Within PBEsol, Pb3F4Br2 (P-3m1) is found to have a unit cell volume of 207.3 Å³ and a number of atoms in the cell of 9.